Calculated properties

DFT-r2SCAN gives Mg12RhIn3 (space group P4/mmm) a plasma frequency of 6.04 eV, a rms Fermi velocity of 8.60 ×10⁵ m/s, a resistivity times mean free path of 12.2 ×10⁻¹⁶ Ω m², a lowest plasma frequency of 5.49 eV, a highest plasma frequency of 6.29 eV and a resistivity times mean free path along best axis of 11.3 ×10⁻¹⁶ Ω m².
r2SCAN+rVV10 gives Hf(0001) on ThO2(110) (fluorite structure) (remark: this method failed a lab check: a work of adhesion's change between two substrates) a work of separation of 1.61 J/m², a work of adhesion (at most twice the metal's surface energy) of 1.61 J/m² and a contact angle of 105 degrees.
DFT-r2SCAN gives the (010) surface of Au3SnP7 (space group P21/m) (ending in AuSnP over Au) a work function of 4.56 eV.
rVV10 gives GeInSbSe (space group P3m1) (on the lattice of GeGaSbSe) a lowest optical phonon at the zone centre (negative if imaginary) of 39.59 cm⁻¹.
TM predicts that TaCuCo$_4$ (space group F$\bar{4}$3m, No. 216) has an energy of formation of -0.06 eV per atom.
r2SCAN+rVV10 shifted to the HSE06 gap predicts that C$_{20}$H$_{26}$CoF$_8$N$_4$O$_{10}$ (space group P$\bar{1}$, No. 2) has a refractive index at long wavelengths of 1.51, an electronic permittivity of 2.28, a refractive index at 589 nm of 1.52, a birefringence at long wavelengths of 0.099, a birefringence at 589 nm of 0.103 and a Abbe number of 72.
r2SCAN+rVV10 predicts that Br2Te2U (space group #2) has a hole density of states mass of 5.5 m_e, an effective density of valence states at 300 K of 3.2e+20 per cm³ and a distance to the next valence band of its spin of 0.00 eV.
DFT-r2SCAN gives Sc$_6$IrAs$_2$ (space group P$\bar{6}$2m, No. 189) a shear modulus of 44.6 GPa, a Young's modulus of 115 GPa, a Poisson ratio of 0.29, a density of 5.57 g/cm³, a hydrostatic bulk modulus of 92.1 GPa and a universal anisotropy index of 0.39.
DFT-r2SCAN predicts that Y$_2$AlGe (space group Amm2, No. 38) has a quadrupole coupling size (Ge) of 15.5 MHz and a highest NQR line (Ge) of 2.58 MHz.
r2SCAN+rVV10 with HSE06 band edges gives MgAl$_2$O$_4$(111) [Fd$\bar{3}$m] covered by Rb$_2$Se(111) [Fm$\bar{3}$m], coincidence cell 2 a valence offset (film less substrate) of 0.181 eV and a conduction offset (film less substrate) of -4.46 eV.
r2SCAN+rVV10 predicts that LaCePt$_2$Sb$_2$ (space group P3m1, No. 156) has a volume of 24.7 Å³ per atom.
r2SCAN with spin–orbit coupling gives p-type conduction in HfZr$_2$Pd$_4$Sb$_4$ (space group I$\bar{4}$2m, No. 121) (remark: The undoped crystal's own electrons and holes change the coefficient by 10 μV/K or more up to 10¹⁸ per cm³ at 600 K and up to 10¹⁹ at 900 K, and the second set's often at heavier doping and lower temperature too. Those values hang on the gap, and on giving electrons and holes the same relaxation time. HSE06 gives these bands a gap of 0.77 eV) a Seebeck coefficient at 600 K (doping 1e+18 per cm³) of 648 μV/K, a Seebeck coefficient at 600 K (doping 1e+19 per cm³) of 484 μV/K, a Seebeck coefficient at 600 K (doping 1e+20 per cm³) of 292 μV/K and a Seebeck coefficient at 600 K (doping 1e+21 per cm³) of 120 μV/K.